- Y4ZrCo5 [P4/mmm]: DFT (r2SCAN) average Bader volume of Y 15.7 Å^3, average Bader volume of Zr 15.1 Å^3, average Bader volume of Co 22.0 Å^3
- GeO2 [P-3m1, trigonal]: r2SCAN+rVV10 mass per unit volume 5.38 g/cm3, decomposition energy (negative if stable) 192 meV/atom, E_coh 4.96 eV per atom [experimental value: GeO2 (phase not stated): density = 4.228 g/cm³ (given as specific gravity); GeO2 (rutile, P42/mnm): cohesive energy = 340.9 kcal/mol, or 4.928 eV per atom]
- KNa2Hg4 [I4/mmm, tetragonal]: DFT (r2SCAN) ε2 at 3 eV excluding the intraband (Drude) term 13, ε2 at 5 eV excluding the intraband (Drude) term 2.5
- MnCr(PO4)2 [P21/m, monoclinic]: r2SCAN+U max. phonon frequency 1221 1/cm, frequency of the highest longitudinal optical (LO) mode at the Γ point 1215 1/cm, phonon band center 506 1/cm, Debye temperature ΘD based on the mean phonon frequency ⟨ω⟩ 971 K, widest gap in the phonon density of states 185 1/cm, zero-point energy correction 94.2 meV/atom
- CaRuIn4 [Pmma]: DFT (r2SCAN) Bader partial charge averaged over Ca sites 1.37 e, Bader partial charge averaged over Ru sites -0.99 e, Bader partial charge averaged over In sites -0.09 e
- CaPtGa4 [Cmcm, orthorhombic]: DFT (r2SCAN) N(EF) 0.28 per eV per atom
- Sr5La6Nb4O24 [I41/a, tetragonal]: hybrid DFT (HSE06) average volume per atom 14.2 Å3/atom
- La2CF2 [P-3m1, trigonal]: r2SCAN+SOC electron effective mass m* 0.70 mₑ
- trigonal GeO2 (10-11) on a cubic In2O3 (100) substrate: r2SCAN+rVV10 with HSE06 band edges valence band discontinuity ΔEv (positive if higher in GeO2) -1.39 eV, conduction band discontinuity ΔEc (positive if higher in GeO2) 1.44 eV
- Sc5Sn3P [P63/mcm, hexagonal]: DFT (r2SCAN) principal component of the electric field gradient at the tin site 13.3 ×10²¹ V/m², tin electric field gradient (EFG) asymmetry parameter 0.49, principal component of the electric field gradient at the phosphorus site 1.28 ×10²¹ V/m², phosphorus electric field gradient (EFG) asymmetry parameter 0.00
- Ni4PdPt [Pmmm, orthorhombic]: DFT (r2SCAN) average Bader volume of Ni 10.6 Å^3, average Bader volume of Pd 14.8 Å^3, average Bader volume of Pt 16.3 Å^3
- CsPd(SO4)2 [P-1]: DFT (r2SCAN) effective electron mass at 4° to the a direction 2.0 mₑ, effective electron mass at 29° to the [1−1−1] direction 17 mₑ, effective electron mass at 10° to the [01−1] direction 30 mₑ